{"formula": "FrK2I2Br", "sg": "Cm", "xc": "PET-MAD-S 1.6 (machine-learned potential)", "conventional cell volume [Å³]": 1130, "number of atoms in the cell": 24}
{"formula": "W3GaC", "sg": "Pm-3m, No. 221", "xc": "DFT-PBEsol", "conventional cell volume (5 atoms) [Å³]": 69.86}
{"formula": "Fe3Pt", "sg": "Pm-3n, No. 223", "xc": "DFT-r2SCAN", "conventional cell volume (8 atoms) [Å³]": 105.4}
{"formula": "SrLaAgSn", "sg": "F-43m, No. 216", "xc": "LAK", "conventional cell volume [Å³]": 513.1, "number of formula units Z": 4, "volume per atom [Å³]": 32.07}
{"formula": "TaVB4", "sg": "P6/mmm", "xc": "DFT-r2SCAN", "conventional cell volume (Z = 1) [Å³]": 50.70, "volume per atom [Å³]": 8.450}
{"formula": "SiSn", "sg": "Cm, No. 8", "xc": "SevenNet-0 (machine-learned potential)", "conventional cell volume (24 atoms) [Å³]": 655.1}
{"formula": "YAP (yttrium orthoaluminate)", "xc": "r²SCAN0", "conventional cell volume (Z = 4) [Å³]": 200.0, "volume per atom [Å³]": 10.00}
{"formula": "Ra2MgAs2", "sg": "Ibam, No. 72", "xc": "r²SCAN+rVV10", "conventional cell volume [Å³]": 676.0, "number of formula units Z": 4}